Computed values

* SiGeS₄ (I-4, No. 82): r²SCAN unit-cell volume 278.2 Å³, number of formula units Z 2
* TaHfMoP₃ (R3, No. 146): PET-OMAD-S (machine-learned potential) unit-cell volume (hexagonal axes, 18 atoms) 281.7 Å³
* Ge₃SiO₈ (P2/m, No. 10): r²SCAN unit-cell volume 107.4 Å³, number of formula units Z 1
* Hf₄CuSi₄ (C2/m, No. 12): r²SCAN unit-cell volume 293.6 Å³, number of formula units Z 2
* Tb₆IrBr₁₀ (P-1, No. 2): r²SCAN+rVV10 unit-cell volume (17 atoms) 526.8 Å³
* VC (Cmcm): PET-OMAD-S (machine-learned potential) unit-cell volume 65.58 Å³, number of formula units Z 4, volume per atom 8.197 Å³
* InGaBP3 (Cm): PET-MAD-S 1.6 (machine-learned potential) unit-cell volume 222.0 Å³, number of atoms in the cell 12, volume per atom 18.50 Å³
* AgInTe2 (I-42d): PET-MAD-S 1.6 (machine-learned potential) unit-cell volume (16 atoms) 544.8 Å³, volume per atom 34.05 Å³